Calculated properties

* (210) MnOs surface (No. 221): DFT (r2SCAN) surface energy γ 3.0 J/m^2
* (211) BaV₂S₅ surface (No. 59): r²SCAN+rVV10 surface energy γ 0.4 J/m^2